First-principles data

crystal & symmetry & method & result \\
\hline
NiPt₃ & Cmmm, No. 65 & DFT-r2SCAN & unscreened Drude plasma frequency ħω_p 6.97 eV; lowest unscreened intraband plasma energy over electric-field directions 6.55 eV; −ε′/ε″ (633 nm) 0.91; fraction of incident sunlight absorbed by an opaque specimen 23 %; visible transmittance T_vis at a film thickness of 10 nm 19 %; hyperbolic bandwidth 0.00 eV \\
Ca3Mg4Pd4 & Immm & DFT-r2SCAN & unscreened Drude plasma frequency ħω_p 4.18 eV; lowest unscreened intraband plasma energy over electric-field directions 3.66 eV; position of the lowest plasmon resonance 8.64 eV; −ε′/ε″ (633 nm) 1.2; fraction of incident sunlight absorbed by an opaque specimen 29 %; visible transmittance T_vis at a film thickness of 10 nm 41 % \\
Sr2Au2Pb & Cmmm & DFT-r2SCAN & unscreened Drude plasma frequency ħω_p 4.87 eV; lowest unscreened intraband plasma energy over electric-field directions 3.95 eV; position of the lowest plasmon resonance 8.47 eV; −ε′/ε″ (633 nm) 0.15; fraction of incident sunlight absorbed by an opaque specimen 39 % \\
ScIrGe & P6̄2m, No. 189 & DFT-r2SCAN & unscreened Drude plasma frequency ħω_p 4.31 eV; lowest unscreened intraband plasma energy over electric-field directions 1.83 eV; position of the lowest plasmon resonance 20.22 eV; fraction of incident sunlight absorbed by an opaque specimen 47 %; visible transmittance T_vis at a film thickness of 10 nm 35 %; hyperbolic bandwidth 0.25 eV \\
SrAg₂GaSn & I4mm, No. 107 & DFT-r2SCAN & unscreened Drude plasma frequency ħω_p 5.50 eV; lowest unscreened intraband plasma energy over electric-field directions 4.88 eV; position of the lowest plasmon resonance 10.75 eV; −ε′/ε″ (633 nm) 0.21; fraction of incident sunlight absorbed by an opaque specimen 40 %; visible transmittance T_vis at a film thickness of 10 nm 40 % \\
Nb₃AuGa & P2₁3, No. 198 & DFT-r2SCAN & unscreened Drude plasma frequency ħω_p 2.11 eV; position of the lowest plasmon resonance 16.02 eV; fraction of incident sunlight absorbed by an opaque specimen 38 %; visible transmittance T_vis at a film thickness of 10 nm 15 %; mean ε2 over 800–2500 nm (interband only, no Drude term) 58 \\
T2-phase Nb₅GeB₂ & - & DFT-r2SCAN & unscreened Drude plasma frequency ħω_p 3.11 eV; lowest unscreened intraband plasma energy over electric-field directions 3.00 eV; position of the lowest plasmon resonance 21.30 eV; fraction of incident sunlight absorbed by an opaque specimen 45 %; visible transmittance T_vis at a film thickness of 10 nm 21 %; hyperbolic bandwidth 0.00 eV \\
Ba₂Pt₄AuIn₃ & P4̄m2, No. 115 & DFT-r2SCAN & unscreened Drude plasma frequency ħω_p 4.26 eV; lowest unscreened intraband plasma energy over electric-field directions 2.79 eV; position of the lowest plasmon resonance 10.42 eV; −ε′/ε″ (633 nm) 0.42; fraction of incident sunlight absorbed by an opaque specimen 39 %; visible transmittance T_vis at a film thickness of 10 nm 37 % \\
Sr₂Au₃ & Immm, No. 71 & DFT-r2SCAN & unscreened Drude plasma frequency ħω_p 4.73 eV; lowest unscreened intraband plasma energy over electric-field directions 4.09 eV; position of the lowest plasmon resonance 7.79 eV; −ε′/ε″ (633 nm) 0.62; fraction of incident sunlight absorbed by an opaque specimen 41 %; visible transmittance T_vis at a film thickness of 10 nm 44 % \\
Ti₈Mo₂Rh & C2/m, No. 12 & DFT-r2SCAN & unscreened Drude plasma frequency ħω_p 3.05 eV; lowest unscreened intraband plasma energy over electric-field directions 2.80 eV; position of the lowest plasmon resonance 9.62 eV; −ε′/ε″ (633 nm) 0.07; fraction of incident sunlight absorbed by an opaque specimen 39 %; visible transmittance T_vis at a film thickness of 10 nm 20 % \\
CaZrBi & P4/nmm, No. 129 & r2SCAN+rVV10 & unscreened Drude plasma frequency ħω_p 2.59 eV; lowest unscreened intraband plasma energy over electric-field directions 0.46 eV; position of the lowest plasmon resonance 14.31 eV; interband threshold energy Eib 0.50 eV; fraction of incident sunlight absorbed by an opaque specimen 57 %; visible transmittance T_vis at a film thickness of 10 nm 40 % \\
Ni₂BiTe & P6̄m2, No. 187 & DFT-r2SCAN & unscreened Drude plasma frequency ħω_p 5.04 eV; lowest unscreened intraband plasma energy over electric-field directions 4.59 eV; position of the lowest plasmon resonance 16.85 eV; −ε′/ε″ (633 nm) 0.58; fraction of incident sunlight absorbed by an opaque specimen 34 %; visible transmittance T_vis at a film thickness of 10 nm 31 % \\